Computed values

## orthorhombic TiCaO3, V_Ca migration, ion charge: 2, path: the easiest that leads in all three directions
r2SCAN on a learned potential's paths results
3D migration barrier: 3.11 eV